Computed values

Task: estimate the G0W0+BSE result for IrAlF6 in R-3.
Answer: lowest bright exciton energy 6.103 eV

Task: estimate the HSE06+BSE result for C₆H₁₂N₂PdS₄ in P-1 (at 6 GPa).
Answer: lowest bright exciton energy 2.744 eV

Q: What does HSE06+BSE give for KNiO₆I in P312 (+2.4% axial strain in the [0001] direction)?
A: The lowest bright exciton energy is 2.660 eV and the onset energy of strong light absorption (abs. coeff. 10/μm) is 2.504 eV.

Q: What does HSE06+BSE give for NaCdIrH₆ in F-43m?
A: The lowest bright exciton energy is 4.543 eV and the index of refraction at 589 nm (excitons included) is 2.409.

Task: estimate the G0W0+BSE result for CoAsO4 in C2/m.
Answer: lowest bright exciton energy 3.992 eV

Task: estimate the HSE06+BSE result for Ba₂NiPdO₆ in P-3m1.
Answer: lowest bright exciton energy 2.700 eV